First-principles data

AM05 run on SrCa2PbTe2Se2 (space group P2/m) finished: excess enthalpy over a mechanical mixture of P2/m SrCa2PbTe4 and P2/m SrCa2PbSe4 = 50.48 meV atom⁻¹